formula & space group & theory & lowest Γ-point optical phonon frequency from a machine-learned potential (negative if imaginary) [cm-1] & maximum phonon frequency at Γ from a machine-learned interatomic potential (no NAC) [cm-1] & minimum phonon frequency over cell-doubling q-points with a machine-learned interatomic potential (negative values denote imaginary frequencies) [cm-1] & most negative phonon frequency (MLIP, 0 if no imaginary modes) [cm-1] & highest phonon frequency from a machine-learned interatomic potential [cm-1] & average phonon frequency from a machine-learning interatomic potential [cm-1] \\
\hline
Ta$_{11}$NiSi$_4$ & No. 2 & a learned potential, harmonic, on a structure that the potential relaxed and DFT didn't & 53 & 442 & 41 & 0 & 442 & 195 \\
La4Ti2SnO12 & R-3 & a learned potential, harmonic, on a structure that the potential relaxed and DFT didn't & 79 & 762 & 33 & 0 & 768 & 334 \\